Computed values

r²SCAN predicts that UCdPbO6 in Pmma (remark: no self-trapped carrier was found) has an electron self-trapping energy of 0.00 eV.